Calculated properties

We ran r2SCAN+rVV10 on C2/m MgV2O6(001) on P63/mmc MoTe2(0001), fit 2 and found that its separation work is 0.283 J/m2, its d_min (film–substrate) is 3.15 Å and its interface dipole is 0.316 eV.

When a marcasite-type NiSb2(110)/orthorhombic InGaN2(010) [wurtzite (10-10)] junction is calculated with r2SCAN+rVV10 (remark: this method failed a lab check: work of separation), the separation work is 1.69 J/m2.

We ran r2SCAN+rVV10 on bilayer Sb2Se3 (remark: this method failed a lab check: work of separation) and found that its interfacial work of separation is 0.307 J/m2.

When a hexagonal WN(0001)/fcc Cu(111) junction, lattice match 2 is calculated with r2SCAN+rVV10, the separation work is 4.71 J/m2, the d_min (film–substrate) is 2.46 Å and the Φ(WN) − Φ(Cu) is 0.348 eV.

When an orthorhombic CuTe(001)/InSe(0001) [P-6m2] junction is calculated with r2SCAN+rVV10 (remark: this method failed a lab check: work of separation), the separation work is 0.24 J/m2.

We ran r2SCAN+rVV10 on an AlB2-type YSi2(10-10)/orthorhombic Sr3Sn2O7(100) junction (remark: this method failed a lab check: work of separation) and found that its separation work is 0.806 J/m2.

When P63/mmc AlTi4N3(0001) on F-43m ZnTe(100) is calculated with r2SCAN+rVV10 (remark: this method failed a lab check: work of separation), the separation work is 2.23 J/m2.

We ran r2SCAN+rVV10 on Im-3m Nb(110) on Fd-3m Ge(110) (remark: this method failed a lab check: work of separation) and found that its separation work is 3.15 J/m2.

We ran r2SCAN+rVV10 on a X1-La2SiO5(010)/rhombohedral MoS2(0001) junction and found that its separation work is 0.35 J/m2, its d_min (film–substrate) is 2.60 Å and its interface dipole is -0.21 eV.

When the VB(111) (CrB structure)–TiAl(101) interface is calculated with r2SCAN+rVV10, the ideal work of separation (W_sep) is 4.53 J/m2, the work of adhesion (lesser of the work of separation and twice the metal surface energy) is 4.09 J/m2, the wetting angle is 0 degrees and the interfacial separation is 1.73 Å.

When a TiSi2(021) [Cmcm]/rhombohedral InF3(10-14) junction is calculated with r2SCAN+rVV10 (remark: this method failed a lab check: work of separation), the separation work is 1.22 J/m2.

We ran r2SCAN+rVV10 on a tetragonal Ba4As2O(001)/monoclinic ZnSiO3(110) junction and found that its separation work is 1.04 J/m2, its d_min (film–substrate) is 2.42 Å and its interface dipole is -1.27 eV.

We ran r2SCAN+rVV10 on RuAl(110) on HfO2(−111) (baddeleyite structure) (remark: this method failed a lab check: a work of adhesion's change between two substrates) and found that its ideal work of separation (W_sep) is 1.49 J/m2, its work of adhesion (lesser of the work of separation and twice the metal surface energy) is 1.49 J/m2 and its wetting angle is 117 degrees.

We ran r2SCAN+rVV10 on a fcc Au(110)/orthorhombic Bi2S3(100) junction (remark: this method failed a lab check: work of separation) and found that its separation work is 0.781 J/m2.

We ran r2SCAN+rVV10 on bilayer PtTe (remark: this method failed a lab check: work of separation) and found that its interfacial work of separation is 0.709 J/m2.

We ran r2SCAN+rVV10 on a cubic AlAs(110)/cubic PbSe(100) junction and found that its separation work is 0.485 J/m2, its d_min (film–substrate) is 2.42 Å and its interface dipole is 1.14 eV.

We ran r2SCAN+rVV10 on a tetragonal InGaSb2(100) [zincblende (110)]/tetragonal CdZnTe2(112) [zincblende (110)] junction, lattice match 4 and found that its separation work is 0.96 J/m2, its closest approach of atoms across the junction is 2.63 Å and its interface dipole is -0.18 eV.

We ran r2SCAN+rVV10 on a tetragonal V3B2(110)/cubic In2O3(110) junction (remark: this method failed a lab check: work of separation) and found that its separation work is 4.39 J/m2.

When I41/amd Sn(100) on P6/mmm ThIr5(11-21) is calculated with r2SCAN+rVV10, the separation work is 3.07 J/m2, the d_min (film–substrate) is 2.58 Å and the Φ(Sn) − Φ(ThIr5) is -0.44 eV.

We ran r2SCAN+rVV10 on a cubic SrTe(100)/tetragonal TeO2(101) junction and found that its separation work is 0.697 J/m2, its d_min (film–substrate) is 2.49 Å and its interface dipole is -0.0171 eV.

When the SrO-terminated SrTiO3(001) (cubic perovskite structure)–Pt(001) interface is calculated with r2SCAN+rVV10 (remark: this method failed a lab check: a work of adhesion's change between two substrates), the ideal work of separation (W_sep) is 1.34 J/m2, the work of adhesion (lesser of the work of separation and twice the metal surface energy) is 1.34 J/m2 and the wetting angle is 118 degrees.

When P4/mbm Hf3Ge2(100) on P42/nmc ZrO2(001) is calculated with r2SCAN+rVV10 (remark: this method failed a lab check: work of separation), the separation work is 2.07 J/m2.

We ran r2SCAN+rVV10 on Cu(111) on ZnWO4(010) (wolframite structure) (remark: this method failed a lab check: a work of adhesion's change between two substrates) and found that its ideal work of separation (W_sep) is 0.78 J/m2, its work of adhesion (lesser of the work of separation and twice the metal surface energy) is 0.78 J/m2 and its wetting angle is 126 degrees.

When Ccce AuSn4(010) on P63/mmc BN(0001), fit 2 is calculated with r2SCAN+rVV10 (remark: this method failed a lab check: work of separation), the separation work is 0.384 J/m2.